First-principles data

orthorhombic Cs2ZrSe3 in Cmcm, holes
functional: r²SCAN + spin-orbit coupling
S (600 K, doping 1e+18 cm⁻³): 654 μV K⁻¹
S (600 K, doping 1e+19 cm⁻³): 456 μV K⁻¹
S (600 K, doping 1e+20 cm⁻³): 260 μV K⁻¹
S (600 K, doping 1e+21 cm⁻³): 86 μV K⁻¹

ferroelectric orthorhombic hafnium(IV) oxide, zirconium incorporated on the hafnium sublattice neighboring tantalum incorporated on the hafnium sublattice (ZrHf–TaHf)
functional: hybrid DFT (HSE06)
remark: some electrons of Ta_Hf–Zr_Hf(-5) may be the host's own; Ta_Hf–Zr_Hf(-5) may not be converged
net spin magnetic moment m_s at defect charge -5: 0 μB

TlBi2PuO8 in C2/m
functional: r²SCAN shifted to the HSE06 gap
theoretical absorption edge offset above E_g: 0.08 eV
direct absorption onset at α = 10 μm⁻¹: 1.52 eV
direct-transition absorption coefficient α(589 nm): 12 per μm
ideal PCE at 0.5 μm absorber thickness (direct transitions only): 31.1 %

tetragonal Ca3ScMg4 in P4/mmm
functional: DFT (r2SCAN)
wavelength of the dip in R(λ): 430 nm
dip reflectance: 52 %

Ba3Ag in P4/mmm
functional: DFT (r2SCAN)
bulk elastic modulus: 13 GPa

orthorhombic Sr2Pt3Ga5 in Ibam
functional: DFT (r2SCAN)
mean Sr Bader volume: 17.8 Å³
mean Pt Bader volume: 25.7 Å³
mean Ga Bader volume: 16.8 Å³

tetragonal Pt6ZnIn in P4/mmm
functional: DFT (r2SCAN)
interband ε_2 averaged over 800–2500 nm: 29

tetragonal Sc2WO6 in P42/mnm, chlorine incorporated on the oxygen sublattice (ClO), Wyckoff 4f, x = 0.29, y = 0.29, z = 0
functional: r²SCAN with HSE06 band edges
remark: further charges may be stable
emission FWHM at 300 K for hole capture in charge state 0: 0.67 eV

orthorhombic ZrAgInAl in Pmmm
functional: PET-MAD-S 1.6 (machine-learned potential)
frequency of the lowest Γ-point optical mode (negative values denote imaginary frequencies): 95.45 cm-1

monoclinic Cu2ZnF8 in P21/c
functional: DFT (r2SCAN)
C44: 19.2 GPa
C55: 40.1 GPa
C66: 9.1 GPa
C15: 3.9 GPa
C25: 3.3 GPa
C35: 13.8 GPa

trigonal Ba2SrZr2HfO9 in P-3m1
functional: GW (G0W0 from r²SCAN)
theoretical bandgap energy: 5.03 eV

orthorhombic BaSrMgTe3 in Pnma
functional: r²SCAN+rVV10
electron effective mass along b: 0.28 m₀
m_e* along a: 0.44 m₀
electron m* (∥ c): 0.67 m₀